First-principles data

At the r²SCAN+U+rVV10 level, K₃Na₃MnCl₈ (#166) shows a mean atomic spin moment of manganese including its induced spin density of 5 Bohr magnetons.

According to r²SCAN+rVV10, C12H32CuLi2O18 (P1) has a mean atomic spin moment of copper including its induced spin density of 1 Bohr magnetons.

At the r²SCAN+U level, Mg₂MnF₆ (#162) shows a mean atomic spin moment of manganese including its induced spin density of 5 Bohr magnetons.

According to r²SCAN+U, EuRh₂As₂ (#139) has a mean atomic spin moment of europium including its induced spin density of 7.19 Bohr magnetons.

At the DFT-r2SCAN level, Y₂CoRhZn (#44) shows a mean atomic spin moment of cobalt including its induced spin density of 0.79 Bohr magnetons.

At the DFT-r2SCAN level, CrPaOsO₆ (#163) shows a mean atomic spin moment of chromium including its induced spin density of 2.87 Bohr magnetons and a mean atomic spin moment of osmium including its induced spin density of 1.87 Bohr magnetons.

At the r²SCAN+U level, FeInAlF₆ (#5) shows a mean atomic spin moment of iron including its induced spin density of 4 Bohr magnetons.

According to DFT-r2SCAN, Na₂NiIrO₄ (#10) has a mean atomic spin moment of nickel including its induced spin density of 1.83 Bohr magnetons and a mean atomic spin moment of iridium including its induced spin density of 0.72 Bohr magnetons.

At the DFT-r2SCAN level, ScTiZn₂ (#123) shows a mean atomic spin moment of titanium including its induced spin density of 1.08 Bohr magnetons.

At the DFT-r2SCAN level, Sr₂RhZrO₆ (#2) shows a mean atomic spin moment of rhodium including its induced spin density of 1 Bohr magnetons.

According to DFT-r2SCAN, Sr₄ZnFe₃O₁₂ (#229) has a mean atomic spin moment of iron including its induced spin density of 3.45 Bohr magnetons.

According to DFT-r2SCAN, NbCrSi (#189) has a mean atomic spin moment of chromium including its induced spin density of 2.19 Bohr magnetons.

According to DFT-r2SCAN, Ta2Co2In (P4/mbm) has a mean atomic spin moment of cobalt including its induced spin density of 0.75 Bohr magnetons.

According to DFT-r2SCAN, Ca₂FeCoB₂ (#115) has a mean atomic spin moment of iron including its induced spin density of 1.01 Bohr magnetons.

At the DFT-r2SCAN level, 3R-tantalum diselenide (#160) shows a mean atomic spin moment of tantalum including its induced spin density of 1.22 Bohr magnetons.

At the DFT-r2SCAN level, Ca₂CrTaO₆ (#11) shows a mean atomic spin moment of chromium including its induced spin density of 2.95 Bohr magnetons.

According to r²SCAN+U+rVV10, CsTl₂TiI₆ (#1) has a mean atomic spin moment of titanium including its induced spin density of 1 Bohr magnetons.

At the DFT-r2SCAN level, AuRhF₅ (#15) shows a mean atomic spin moment of gold including its induced spin density of 1 Bohr magnetons.

At the DFT-r2SCAN level, Tl₂MnCrS₄ (#70) shows a mean atomic spin moment of manganese including its induced spin density of 4.53 Bohr magnetons and a mean atomic spin moment of chromium including its induced spin density of 1.55 Bohr magnetons.

According to r²SCAN+U, MgCoF₆ (#163) has a mean atomic spin moment of cobalt including its induced spin density of 1 Bohr magnetons.

According to r²SCAN+U+rVV10, Cs₂CdVBr₆ (#225) has a mean atomic spin moment of vanadium including its induced spin density of 3 Bohr magnetons.

According to DFT-r2SCAN, BiPtCr₂O₈ (#65) has a mean atomic spin moment of chromium including its induced spin density of 2.5 Bohr magnetons.

According to r²SCAN+U, CoAlF₅ (#12) has a mean atomic spin moment of cobalt including its induced spin density of 3 Bohr magnetons.

According to DFT-r2SCAN, SrMo6S8 (R-3) has a mean atomic spin moment of molybdenum including its induced spin density of 0.25 Bohr magnetons.

According to r²SCAN+U, Eu₂Pt₃Si₅ (#72) has a mean atomic spin moment of europium including its induced spin density of 6.99 Bohr magnetons.

According to r²SCAN+rVV10, K₂GdP₂S₇ (#5) has a mean atomic spin moment of gadolinium including its induced spin density of 7 Bohr magnetons.

According to DFT-r2SCAN, La₂MnC₄ (#72) has a mean atomic spin moment of manganese including its induced spin density of 2.92 Bohr magnetons.

According to r²SCAN+U, LiVMoO₄Cl (#11) has a mean atomic spin moment of vanadium including its induced spin density of 3 Bohr magnetons.

According to DFT-r2SCAN, AgCrSnS₄ (#74) has a mean atomic spin moment of chromium including its induced spin density of 3 Bohr magnetons.

According to r²SCAN+U, EuGa₄ (#139) has a mean atomic spin moment of europium including its induced spin density of 7.02 Bohr magnetons.

At the DFT-r2SCAN level, Ti₃Sn (#223) shows a mean atomic spin moment of titanium including its induced spin density of 1.19 Bohr magnetons.

At the r²SCAN+U level, chromium trifluoride (#167) shows a mean atomic spin moment of chromium including its induced spin density of 3 Bohr magnetons.